{"compound": "tetragonal In8Ir4Sr", "space_group": "I4/mmm", "method": "DFT (r2SCAN)", "optical reflectivity R at 450 nm [%]": 35, "optical reflectivity R at 550 nm [%]": 45, "optical reflectivity R at 633 nm [%]": 52, "optical reflectivity R at 650 nm [%]": 55}
{"compound": "monoclinic Pr2SbO5F", "space_group": "P2_1/c", "method": "DFT (r2SCAN)", "remark": "4f levels left out", "bandgap pressure coefficient α_P [meV/GPa]": 51.6, "calculated hydrostatic deformation potential of the gap (dE_g/dlnV) [eV]": -7.91, "calculated hydrostatic deformation potential of the lowest direct gap (dE/d ln V) [eV]": -7.31, "B [GPa]": 153}
{"compound": "FeIr", "space_group": "Pm-3m", "method": "DFT (r2SCAN)", "calculated density [g/cm3]": 15.41, "cohesive energy per atom [eV per atom]": 6.09, "density of states at the Fermi level [per eV per atom]": 0.24}
{"compound": "YFeW2O8", "space_group": "P-1", "method": "r²SCAN+U and HSE06", "total (electronic + ionic) dielectric constant": 21}
{"compound": "monoclinic In2Au8Mn", "space_group": "C2/m", "method": "DFT (r2SCAN)", "average volume of manganese atoms by Bader partitioning [Å^3]": 11.3, "average volume of gold atoms by Bader partitioning [Å^3]": 19.6, "average volume of indium atoms by Bader partitioning [Å^3]": 15.5}
{"compound": "orthorhombic Ga9Mn2Y3", "space_group": "Immm", "method": "DFT (r2SCAN)", "number of electrons in occupied 4p states per Ga atom": 2.3, "barycentre of the filled part of the Ga 4p band referenced to the Fermi energy [eV]": -3.62}
{"compound": "monoclinic BiAsSe3", "space_group": "P2_1/m", "method": "HSE06 + SOC", "S (undoped, 600 K) [μV/K]": -175, "S (undoped, 900 K) [μV/K]": -82}
{"compound": "Y2Rh3Ge", "space_group": "R-3m", "system": "(10-11) surface, ending in Rh over Y", "method": "DFT (r2SCAN)", "E_vac − E_F [eV]": 3.5}
{"compound": "Ru4AuAl5", "space_group": "P4/mmm", "method": "DFT (r2SCAN)", "unscreened free-carrier plasma energy ħω_p [eV]": 5.79, "minimum unscreened plasma energy over polarizations [eV]": 4.56, "first (lowest) plasmon energy [eV]": 22.30, "solar absorptance of an opaque sample [%]": 41, "visible transmittance T_vis at a film thickness of 10 nm [%]": 37, "bandwidth of hyperbolic dispersion [eV]": 0.00}
{"compound": "LaMnB4", "space_group": "Pbam", "method": "DFT (r2SCAN)", "average volume of lanthanum atoms by Bader partitioning [Å^3]": 17.6, "average volume of manganese atoms by Bader partitioning [Å^3]": 10.4, "average volume of boron atoms by Bader partitioning [Å^3]": 9.5}
{"compound": "tetragonal Al4NiLa2Ge2(101) slab", "space_group": "I4/mmm", "system": "top layer Al, then Ge", "method": "DFT (r2SCAN)", "E_vac − E_F [eV]": 3.5}
{"compound": "triclinic Al2ZnTe3Se", "space_group": "P1", "method": "r²SCAN and r²SCAN+rVV10", "remark": "signs depend on the cell's orientation", "electro-optic coefficient r21 [pm/V]": -0.17, "electro-optic coefficient r31 [pm/V]": -0.15, "electro-optic coefficient r62 [pm/V]": -0.12, "electro-optic coefficient r61 [pm/V]": 0.08, "electro-optic coefficient r12 [pm/V]": 0.06, "electro-optic coefficient r53 [pm/V]": -0.05}
{"compound": "orthorhombic Y2Se3", "space_group": "Fddd", "system": "T = 300 K", "method": "r²SCAN+rVV10", "lattice contribution to the thermal conductivity [W/mK]": 3.5, "isotopically pure κ_ph [W/mK]": 3.6, "κ_L at 100 nm grain size [W/mK]": 2.1, "lattice heat diffusivity [mm²/s]": 2.6, "constant-volume heat capacity [MJ/(m³ K)]": 1.39, "mode-heat-capacity-weighted average anharmonic linewidth as a percentage of frequency": 0.93}
{"compound": "cubic GaAgMgY", "space_group": "F-43m", "method": "DFT (r2SCAN)", "number of electrons in occupied 4d states per Y atom": 2.5, "barycentre of the filled part of the Y 4d band referenced to the Fermi energy [eV]": -2.38, "number of electrons in occupied 4d states per Ag atom": 9.8, "barycentre of the filled part of the Ag 4d band referenced to the Fermi energy [eV]": -5.41, "number of electrons in occupied 4s states per Ga atom": 1.4, "barycentre of the filled part of the Ga 4s band referenced to the Fermi energy [eV]": -6.49}
{"compound": "rhombohedral TlErS2(0001)/hexagonal molybdenum diselenide (0001)", "method": "r²SCAN+rVV10", "ideal work of separation [J m-2]": 0.203, "minimum interfacial distance [Å]": 3.59, "potential step due to the interface dipole [eV]": -0.0863}
{"compound": "zinc blende GeSi", "system": "Fe_Ge center", "method": "r²SCAN with HSE06 band edges", "remark": "further charges may be stable", "charge-state transition level (0/−) referenced to the VBM [eV]": 0.48, "charge-state transition level (0/−) under the CBM [eV]": 0.62, "charge-state transition level (−/2−) referenced to the VBM [eV]": 1.00, "charge-state transition level (−/2−) under the CBM [eV]": 0.09}